DFT results

Compound; Symmetry; Functional; Result
cubic CaPdAg4; #216; r²SCAN; "ΔE_hull 73 meV per atom; E_coh per atom 3.13 eV/atom; density of states at the Fermi level 0.26 per eV per atom; bare Sommerfeld coefficient 3.72 mJ/(mol K²); D_calc 8.34 g/cc"
NiCuSn2; P-3m1; r²SCAN; "ΔE_hull 11 meV per atom; E_coh per atom 3.88 eV/atom; density of states at the Fermi level 0.37 per eV per atom; bare Sommerfeld coefficient 3.52 mJ/(mol K²); D_calc 8.43 g/cc; DFT+SOC formation energy -0.106 eV/atom"